DFT results

Q: What does r2SCAN give for N1 Y5 [R-3m, rhombohedral]?
A: The volume scaling exponent of the magnetic moment is 0.77 and the bulk modulus is 53.0 GPa.

Task: estimate the HISS result for Au1 Sn3 [C2, monoclinic].
Answer: N(E) within ~0.4 eV of EF 0.369 states/eV per atom

Task: estimate the r2SCAN result for Cu5 Pd1 Zn2 [Pbam, orthorhombic].
Answer: volume per atom 12 Å3/atom

Task: estimate the PET-OMat-S (machine-learned potential) result for In2 Ir3 Zr2 [R-3m, rhombohedral] (remark: without LO-TO splitting).
Answer: maximum zone-center phonon frequency (no LO-TO splitting) 199 cm-1

Q: What does PBEsol give for Al5 Cu4 Mn1 [P4/mmm, tetragonal]?
A: The net magnetization is 0.1 μB per atom.

Task: estimate the r2SCAN result for Nb1 Ni1 P1 Ta1 [P2_1/m, monoclinic].
Answer: imaginary dielectric function ε2 (interband only) at 0.5 eV 39, imaginary dielectric function ε2 (interband only) at 0.75 eV 32, imaginary dielectric function ε2 (interband only) at 1 eV 30, imaginary dielectric function ε2 (interband only) at 1.25 eV 29, imaginary dielectric function ε2 (interband only) at 1.5 eV 29 and imaginary dielectric function ε2 (interband only) at 2 eV 23

Task: estimate the r2SCAN+SOC result for conduction electrons in double perovskite NaBa2IO6.
Answer: thermopower at 300 K for a doping level of 1e+18 cm⁻³ -409 μV/K, thermopower at 300 K for a doping level of 1e+19 cm⁻³ -218 μV/K and thermopower at 300 K for a doping level of 1e+20 cm⁻³ -72 μV/K

Q: What does PBEsol+DMFT give for C10H24Cu2N4O8 [P-1, triclinic] (at p = 8 GPa) (remark: not the ground state)?
A: The largest lasting magnetic moment of any d shell in the paramagnetic regime is 0.806 μ_B and the maximum equal-time d-shell moment is 0.913 μ_B.